First-principles data

As3LiO12Ti2 [R-3c] was studied in DFT (r2SCAN), where its DOS effective mass md* of the conduction band equals 3.8 m₀, its NC (300 K) equals 1.9e+20 per cm³, its energy distance from the lowest conduction band to the next equals 0.16 eV, its mh* equals 2.3 m₀, its density of states effective mass of holes equals 2.6 m₀ and its Nv at 300 K equals 1.1e+20 per cm³. Within r2SCAN+U+rVV10, Cl6NpRbV [P-31c] is found to have a DOS effective mass md* of the conduction band of 19 m₀, a NC (300 K) of 2.1e+21 per cm³, an energy of the next same-spin conduction band above the lowest conduction band of 0.00 eV, a density of states effective mass of holes of 21 m₀, a Nv at 300 K of 2.4e+21 per cm³ and a splitting between the top valence band and the next same-spin band of 0.00 eV. C16H16F3NO4 [P-1] was studied in r2SCAN+rVV10, where its DOS effective mass md* of the conduction band equals 7.6 m₀, its NC (300 K) equals 5.3e+20 per cm³, its energy distance from the lowest conduction band to the next equals 0.15 eV, its mh* equals 32 m₀, its density of states effective mass of holes equals 14 m₀ and its Nv at 300 K equals 1.3e+21 per cm³. As3GeKNa4 [Pnma] was studied in r2SCAN+rVV10, where its DOS effective mass md* of the conduction band equals 0.82 m₀, its NC (300 K) equals 1.9e+19 per cm³, its energy distance from the lowest conduction band to the next equals 0.00 eV, its mh* equals 1.4 m₀, its density of states effective mass of holes equals 2.9 m₀ and its Nv at 300 K equals 1.2e+20 per cm³. Within r2SCAN+U, Cr3O16P4Sb [Pm] is found to have a DOS effective mass md* of the conduction band of 5.7 m₀, a NC (300 K) of 3.4e+20 per cm³, an energy of the next same-spin conduction band above the lowest conduction band of 0.07 eV, an absolute energy difference between the majority- and minority-spin conduction band edges of 1.37 eV, a mh* of 4.0 m₀ and a density of states effective mass of holes of 3.1 m₀. Cl3CuRb [Pbcn] was studied in r2SCAN+rVV10, where its DOS effective mass md* of the conduction band equals 16 m₀, its NC (300 K) equals 1.6e+21 per cm³, its energy of the next same-spin conduction band above the lowest conduction band equals 0.00 eV, its mh* equals 13 m₀, its density of states effective mass of holes equals 11 m₀ and its Nv at 300 K equals 8.6e+20 per cm³. Within r2SCAN+U, Ce2O3 [Ia-3] is found to have a DOS effective mass md* of the conduction band of 0.49 m₀, a NC (300 K) of 8.6e+18 per cm³, an energy of the next same-spin conduction band above the lowest conduction band of 0.37 eV, an absolute energy difference between the majority- and minority-spin conduction band edges of 0.21 eV, a density of states effective mass of holes of 28 m₀ and a Nv at 300 K of 3.7e+21 per cm³. Within r2SCAN+rVV10, Ra2P2S6 [P21/c] is found to have a DOS effective mass md* of the conduction band of 2.4 m₀, a NC (300 K) of 9.3e+19 per cm³, an energy distance from the lowest conduction band to the next of 0.00 eV, a mh* of 2.1 m₀, a density of states effective mass of holes of 3.4 m₀ and a Nv at 300 K of 1.6e+20 per cm³. Na2RuO4 [P21/c] was studied in DFT (r2SCAN), where its DOS effective mass md* of the conduction band equals 9.7 m₀, its NC (300 K) equals 7.6e+20 per cm³, its energy of the next same-spin conduction band above the lowest conduction band equals 0.00 eV, its density of states effective mass of holes equals 20 m₀, its Nv at 300 K equals 2.2e+21 per cm³ and its splitting between the top valence band and the next same-spin band equals 0.00 eV. BNaS2 [R-3c] was studied in DFT (r2SCAN), where its DOS effective mass md* of the conduction band equals 7.9 m₀, its NC (300 K) equals 5.6e+20 per cm³, its energy distance from the lowest conduction band to the next equals 0.00 eV, its mh* equals 0.85 m₀, its density of states effective mass of holes equals 1.1 m₀ and its Nv at 300 K equals 2.8e+19 per cm³. SrPdVO5 [P-1] was studied in DFT (r2SCAN), where its DOS effective mass md* of the conduction band equals 12 m₀, its NC (300 K) equals 1.1e+21 per cm³, its energy of the next same-spin conduction band above the lowest conduction band equals 0.10 eV, its mh* equals 3.1 m₀, its density of states effective mass of holes equals 7.0 m₀ and its Nv at 300 K equals 4.7e+20 per cm³. Within r2SCAN+rVV10, BrClGa [C2/m] is found to have a DOS effective mass md* of the conduction band of 0.86 m₀, a NC (300 K) of 2e+19 per cm³, an energy distance from the lowest conduction band to the next of 0.88 eV, a mh* of 1.3 m₀, a density of states effective mass of holes of 4.3 m₀ and a Nv at 300 K of 2.2e+20 per cm³.